Within DFT-LDA, MnPdNiGa (space group I-4m2) is found to have an orbital moment of the most magnetic element of 0.042 μB.